First-principles data

With LDA, we obtain for RuTlOCl4 in C2/m an average DOS within approximately ±0.2 eV of the Fermi level of 0.377 states/eV per atom.

With r2SCAN, we obtain for Cu₃AsS₂Se₂ in No. 42 an average DOS within approximately ±0.2 eV of the Fermi level of 0.168 states/eV per atom.

With OFR2, we obtain for MoCuAl2 in P4/mmm (+2.4% biaxial strain in the (100) plane) an average DOS within approximately ±0.2 eV of the Fermi level of 0.630 states/eV per atom, a mean Fermi velocity ⟨vF⟩ of 3.485 10⁵ m/s, a ΔE vs. the undeformed cell of 7.458 meV per atom and an average in-plane stress (σxx + σyy)/2 (tensile > 0) of 3.603 GPa.

Calculations on AlAg3Cu4 in Pmm2 (on the lattice of NiAg3Cu4) with r2SCAN yield an average DOS within approximately ±0.2 eV of the Fermi level of 0.255 states/eV per atom.